Q: What does r²SCAN give for Mn13Si2 [P-1]?
A: The volume is 13.1 Å³ per atom.

Q: What does PET-OMat-S (machine-learned potential) give for In4Ga2P3As3 [P3m1] (at 3 GPa)?
A: The lowest optical phonon at the zone centre (negative if imaginary) is 29.50 cm⁻¹.